Simulation summary

r2SCAN run on Rb₂GdScO₄ (P2/c) finished: unit cell volume (16 atoms) = 258.4 Å³, volume per atom = 16.15 Å³
r2SCAN+U run on Mn₂ScO₄F (R3̄m) finished: cell volume (hexagonal axes) = 278.2 Å³, number of formula units Z = 3